First-principles data

| Compound | Symmetry | Method | Result |
|---|---|---|---|
| calcium copper gallium germanide Ca2Cu3GaGe4 | P-4m2, No. 115 | r2SCAN | 3d orbital population per Cu atom (occupied states) 9.7; band center ε_3d − EF of occupied Cu states -3.51 eV; 4s orbital population per Ga atom (occupied states) 1.1; band center ε_4s − EF of occupied Ga states -7.55 eV; 4p orbital population per Ga atom (occupied states) 2.3; band center ε_4p − EF of occupied Ga states -4.65 eV |
| Pt5CuZn6 intermetallic | Cmmm, No. 65 | r2SCAN | 5d orbital population per Pt atom (occupied states) 9.3; band center ε_5d − EF of occupied Pt states -3.54 eV; 3d orbital population per Cu atom (occupied states) 9.8; band center ε_3d − EF of occupied Cu states -3.23 eV; 3d orbital population per Zn atom (occupied states) 10; band center ε_3d − EF of occupied Zn states -7.57 eV |
| La6PtSe3S2 | C2/m | r2SCAN+rVV10 | 5d orbital population per La atom (occupied states) 2.1; band center ε_5d − EF of occupied La states -3.10 eV; 4f orbital population per La atom (occupied states) 0.2; band center ε_4f − EF of occupied La states -2.69 eV; 5d orbital population per Pt atom (occupied states) 8.8; band center ε_5d − EF of occupied Pt states -3.72 eV |
| titanium tantalum boride Ti3Ta2B6 | Cmmm, No. 65 | r2SCAN | 3d orbital population per Ti atom (occupied states) 2.8; band center ε_3d − EF of occupied Ti states -2.18 eV; 5d orbital population per Ta atom (occupied states) 3.9; band center ε_5d − EF of occupied Ta states -2.86 eV; 2p orbital population per B atom (occupied states) 2.6; band center ε_2p − EF of occupied B states -4.22 eV |
| titanium rhodium germanide Ti5Rh6Ge | P2/m, No. 10 | r2SCAN | 3d orbital population per Ti atom (occupied states) 2.8; band center ε_3d − EF of occupied Ti states -2.42 eV; 4d orbital population per Rh atom (occupied states) 8.3; band center ε_4d − EF of occupied Rh states -3.31 eV; 4s orbital population per Ge atom (occupied states) 1.4; band center ε_4s − EF of occupied Ge states -9.96 eV |
| C16H14Cl2N2O2 | P-1, No. 2 | r2SCAN+rVV10 | 2p orbital population per C atom (occupied states) 2.7; occupied C 2p band centre relative to the VBM -5.20 eV; 1s orbital population per H atom (occupied states) 0.6; occupied H 1s band centre relative to the VBM -5.90 eV; 2p orbital population per O atom (occupied states) 4.6; occupied O 2p band centre relative to the VBM -4.98 eV |
| Ba6Ga2I3Br | C2/m, No. 12 | r2SCAN+rVV10 | 5p orbital population per Ba atom (occupied states) 6.0; band center ε_5p − EF of occupied Ba states -14.52 eV; 4s orbital population per Ga atom (occupied states) 1.7; band center ε_4s − EF of occupied Ga states -5.26 eV; 4p orbital population per Ga atom (occupied states) 3.5; band center ε_4p − EF of occupied Ga states -0.57 eV |
| Ba3PdGa3 intermetallic | Cmcm, No. 63 | r2SCAN | 4p orbital population per Ga atom (occupied states) 2.7; band center ε_4p − EF of occupied Ga states -1.99 eV |
| gold indium silicide Au5InSi | P4/mmm, No. 123 | r2SCAN | 5d orbital population per Au atom (occupied states) 9.7; band center ε_5d − EF of occupied Au states -5.03 eV; 5s orbital population per In atom (occupied states) 1.4; band center ε_5s − EF of occupied In states -6.29 eV; 5p orbital population per In atom (occupied states) 2.5; band center ε_5p − EF of occupied In states -4.10 eV |
| sodium lanthanum uranium selenide NaLa2USe6 | R3, No. 146 | r2SCAN+rVV10 | 4p orbital population per Se atom (occupied states) 4.6; occupied Se 4p band centre relative to the VBM -1.55 eV |
| titanium tantalum aluminum carbide Ti4Ta2Al3C3 | C2/c, No. 15 | r2SCAN | 3d orbital population per Ti atom (occupied states) 2.8; band center ε_3d − EF of occupied Ti states -2.34 eV; 5d orbital population per Ta atom (occupied states) 3.9; band center ε_5d − EF of occupied Ta states -3.11 eV; 3p orbital population per Al atom (occupied states) 2.3; band center ε_3p − EF of occupied Al states -2.79 eV |
| calcium palladium oxide CaPd3O6 | Cmmm, No. 65 | r2SCAN | 4d orbital population per Pd atom (occupied states) 8.1; occupied Pd 4d band centre relative to the VBM -3.64 eV; 2p orbital population per O atom (occupied states) 4.9; occupied O 2p band centre relative to the VBM -3.79 eV |
| LaSc5Zn4 intermetallic | P4/mmm, No. 123 | r2SCAN | 5d orbital population per La atom (occupied states) 2.7; band center ε_5d − EF of occupied La states -0.96 eV; 4f orbital population per La atom (occupied states) 0.1; band center ε_4f − EF of occupied La states -0.52 eV; 3d orbital population per Sc atom (occupied states) 2.0; band center ε_3d − EF of occupied Sc states -1.38 eV |
| TaNbC2 | R3m | r2SCAN | 5d orbital population per Ta atom (occupied states) 3.6; 4d orbital population per Nb atom (occupied states) 4.0; band center ε_4d − EF of occupied Nb states -3.61 eV; 2p orbital population per C atom (occupied states) 3.3; band center ε_2p − EF of occupied C states -4.04 eV |
| SrCoIrGe2 | I-4m2 | r2SCAN | 3d orbital population per Co atom (occupied states) 8.0; band center ε_3d − EF of occupied Co states -1.69 eV; 5d orbital population per Ir atom (occupied states) 8.2; band center ε_5d − EF of occupied Ir states -3.31 eV; 4s orbital population per Ge atom (occupied states) 1.5; band center ε_4s − EF of occupied Ge states -9.22 eV |
| NaYGe2O6 | C2/c, No. 15 | r2SCAN | 2p orbital population per O atom (occupied states) 5.0; occupied O 2p band centre relative to the VBM -1.77 eV |